Compound & Space group & measured & Theory & Remark & Result \\
\hline
C$_{12}$H$_{11}$BrN$_2$O & #2 & - & r²SCAN+rVV10 & - & convex hull distance ΔE$_{hull}$ 235 meV atom⁻¹; E$_{coh}$ 4.99 eV/atom; crystal density 1.72 g/cc \\
Mg$_5$Si$_2$O$_8$F$_2$ & #14 & density 3.16 g/cm³ (chondrodite, synthetic, measured specific gravity) & r²SCAN & - & convex hull distance ΔE$_{hull}$ 0.0 meV atom⁻¹; E$_{coh}$ 5.72 eV/atom; crystal density 3.21 g/cc \\
NaBa4Ge3S10Cl & P63 & density 3.823 g/cm³ (hexagonal, from X-ray cell) & r²SCAN+rVV10 & - & convex hull distance ΔE$_{hull}$ 18 meV atom⁻¹; E$_{coh}$ 4.42 eV/atom; crystal density 3.76 g/cc \\
Ca$_2$CeVO$_6$ & #14 & - & r²SCAN+U & - & convex hull distance ΔE$_{hull}$ 99 meV atom⁻¹; crystal density 4.78 g/cc \\
β-WCl$_6$ & - & density 3.52 g/cm³; WCl6 (R-3): formation enthalpy -602.5 kJ/mol (298 K) & r²SCAN+rVV10 & - & convex hull distance ΔE$_{hull}$ 0.0 meV atom⁻¹; E$_{coh}$ 3.44 eV/atom; crystal density 3.74 g/cc; ΔE$_f$ with SOC -1.112 eV/atom \\
Cu3(SeO3)2Cl2 & C2/m & - & r²SCAN+U+rVV10 & - & convex hull distance ΔE$_{hull}$ 6 meV atom⁻¹; crystal density 4.41 g/cc \\
Cs$_2$CeGdS$_4$ & #164 & - & r²SCAN+rVV10 & - & convex hull distance ΔE$_{hull}$ 5 meV atom⁻¹; E$_{coh}$ 4.94 eV/atom; crystal density 4.74 g/cc \\
RbCrIO$_6$ & #5 & - & r²SCAN & - & convex hull distance ΔE$_{hull}$ 67 meV atom⁻¹; E$_{coh}$ 3.77 eV/atom; crystal density 4.20 g/cc; ΔE$_f$ with SOC -1.252 eV/atom \\
CuNi$_2$SbO$_6$ & #146 & - & r²SCAN+U & - & convex hull distance ΔE$_{hull}$ 52 meV atom⁻¹; crystal density 6.44 g/cc; ΔE$_f$ with SOC -1.222 eV/atom \\
BiCd2SbO6 & R3 & - & r²SCAN & - & convex hull distance ΔE$_{hull}$ 25 meV atom⁻¹; E$_{coh}$ 3.80 eV/atom; crystal density 7.84 g/cc; ΔE$_f$ with SOC -1.343 eV/atom \\
CuAs$_2$F$_8$ & #12 & - & r²SCAN+U+rVV10 & - & convex hull distance ΔE$_{hull}$ 120 meV atom⁻¹; crystal density 3.67 g/cc \\
BaTmFe4O7 & P21 & - & r²SCAN+U & 4f levels left out & convex hull distance ΔE$_{hull}$ 36 meV atom⁻¹; crystal density 5.99 g/cc; total magnetic moment μ$_{tot}$ excluding 4f electrons 1 μB per formula unit \\
K2CoH5 & P4/mmm & - & r²SCAN & - & convex hull distance ΔE$_{hull}$ 52 meV atom⁻¹; E$_{coh}$ 2.48 eV/atom; crystal density 2.10 g/cc \\
AgTaF6 & P42/mcm & - & r²SCAN & - & convex hull distance ΔE$_{hull}$ 0.0 meV atom⁻¹; E$_{coh}$ 4.98 eV/atom; crystal density 5.69 g/cc; ΔE$_f$ with SOC -2.963 eV/atom \\
K$_2$ZrS$_4$ & #61 & - & r²SCAN+rVV10 & - & convex hull distance ΔE$_{hull}$ 0.0 meV atom⁻¹; E$_{coh}$ 4.39 eV/atom; crystal density 2.74 g/cc \\
TeOF$_2$ & #4 & - & r²SCAN & - & convex hull distance ΔE$_{hull}$ 0.0 meV atom⁻¹; E$_{coh}$ 3.54 eV/atom; crystal density 4.91 g/cc; ΔE$_f$ with SOC -1.803 eV/atom \\
CaI$_2$ & #164 & cohesive energy 3.18 eV per atom (heats of formation), density 4 g/cm³ (298 K), formation enthalpy -535.9 kJ/mol (298 K) & r²SCAN+rVV10 & - & convex hull distance ΔE$_{hull}$ 0.0 meV atom⁻¹; E$_{coh}$ 3.56 eV/atom; crystal density 4.05 g/cc; ΔE$_f$ with SOC -1.830 eV/atom \\
Li2AgScBr6 & R3 & - & r²SCAN+rVV10 & - & convex hull distance ΔE$_{hull}$ 19 meV atom⁻¹; E$_{coh}$ 3.50 eV/atom; crystal density 4.32 g/cc \\
KAlSiS4 & I-4 & - & r²SCAN+rVV10 & - & convex hull distance ΔE$_{hull}$ 108 meV atom⁻¹; E$_{coh}$ 4.25 eV/atom; crystal density 2.07 g/cc \\
RbHgSiTe$_3$ & #12 & - & r²SCAN+rVV10 & - & convex hull distance ΔE$_{hull}$ 33 meV atom⁻¹; E$_{coh}$ 2.77 eV/atom; crystal density 5.49 g/cc; ΔE$_f$ with SOC -0.449 eV/atom \\
NaCuCl$_4$ & #14 & - & r²SCAN+rVV10 & - & convex hull distance ΔE$_{hull}$ 52 meV atom⁻¹; E$_{coh}$ 2.85 eV/atom; crystal density 2.78 g/cc \\
CsAgC2 & P42/mmc & - & r²SCAN & - & convex hull distance ΔE$_{hull}$ 360 meV atom⁻¹; E$_{coh}$ 4.38 eV/atom; crystal density 3.63 g/cc \\
YHfF$_7$ & #4 & - & r²SCAN & - & convex hull distance ΔE$_{hull}$ 14 meV atom⁻¹; E$_{coh}$ 6.09 eV/atom; crystal density 4.81 g/cc; ΔE$_f$ with SOC -4.243 eV/atom \\
Cs3U2O7 & Cmcm & - & r²SCAN+U & - & convex hull distance ΔE$_{hull}$ 25 meV atom⁻¹; crystal density 7.09 g/cc \\
Np2Cl8F & P-1 & - & r²SCAN+rVV10 & - & convex hull distance ΔE$_{hull}$ 61 meV atom⁻¹; E$_{coh}$ 4.08 eV/atom; crystal density 4.12 g/cc; ΔE$_f$ with SOC -2.165 eV/atom \\
Cu6As4S9 & P1 & density 4.46 g/cm³ (sinnerite, synthetic, calculated from cell, X-ray cell) & r²SCAN & - & convex hull distance ΔE$_{hull}$ 32 meV atom⁻¹; E$_{coh}$ 3.50 eV/atom; crystal density 4.46 g/cc \\
CsEuBrCl$_2$ & #127 & - & r²SCAN+rVV10 & - & convex hull distance ΔE$_{hull}$ 24 meV atom⁻¹; E$_{coh}$ 3.96 eV/atom; crystal density 4.11 g/cc \\
KNa2NiO2 & P21/c & - & r²SCAN & - & convex hull distance ΔE$_{hull}$ 21 meV atom⁻¹; E$_{coh}$ 3.44 eV/atom; crystal density 2.96 g/cc \\
KBaUS$_4$ & #107 & - & r²SCAN+rVV10 & - & convex hull distance ΔE$_{hull}$ 38 meV atom⁻¹; E$_{coh}$ 4.93 eV/atom; crystal density 4.29 g/cc; ΔE$_f$ with SOC -1.876 eV/atom \\
Eu$_2$MgWO$_6$ & #87 & - & r²SCAN & - & convex hull distance ΔE$_{hull}$ 5 meV atom⁻¹; E$_{coh}$ 6.11 eV/atom; crystal density 8.30 g/cc; ΔE$_f$ with SOC -2.998 eV/atom \\
Na$_3$Tl$_3$OsO$_8$ & #12 & - & r²SCAN & - & convex hull distance ΔE$_{hull}$ 33 meV atom⁻¹; E$_{coh}$ 3.90 eV/atom; crystal density 7.65 g/cc; ΔE$_f$ with SOC -1.191 eV/atom \\
MnFe$_3$O$_5$ & #63 & - & r²SCAN+U & - & convex hull distance ΔE$_{hull}$ 52 meV atom⁻¹; crystal density 5.45 g/cc \\